Computed values

Formula, Space group, System, Functional, Highest principal lattice thermal conductivity at 300 K from the Peierls–Boltzmann equation with the HSE06 hybrid functional [W m-1 K-1], Tr(κL)/3 of the isotope-pure crystal at 300 K from the phonon Boltzmann equation with HSE06 [W m-1 K-1], "4-phonon scattering normalised by total scattering for heat-transporting modes at 300 K (phonon Boltzmann equation, HSE06 hybrid DFT) [%]", Thermal-conductivity-weighted median phonon mean free path at 300 K from HSE06 BTE calculations [nm], Lattice thermal conductivity along the a axis at 300 K from the Boltzmann transport equation with HSE06 [W m-1 K-1], HSE06 phonon thermal conductivity in the b direction at 300 K from Boltzmann transport theory [W m-1 K-1]
InAlN2, "P-4m2, tetragonal", temperature: 300, HSE, 130.03, 115.63, 4.0, 264.2, 130.03, 130.03
CuIn2AsS2, "I-4m2, tetragonal", temperature: 300, HSE, 6.89, 6.51, 18.4, 165.9, 6.89, 6.89